Computed values

- MnZn15Ge16As24P8 (P1): HSEsol volume of the conventional unit cell 1385 Å³, number of atoms in the cell 64
- Ca<sub>2</sub>LaBiO<sub>6</sub> (No. 12): AM05 volume of the conventional unit cell (Z = 2) 302.2 Å³